First-principles data

Task: estimate the HSE06+D3(BJ) result for rhombohedral CaFCl (R-3m, #166).
Answer: volume of the conventional unit cell (hexagonal axes) 356.1 Å³, number of atoms in the cell 18 and volume per atom 19.79 Å³

Task: estimate the DFT-PBEsol result for Rh4Ni (C2/m).
Answer: volume of the conventional unit cell 129.8 Å³ and number of atoms in the cell 10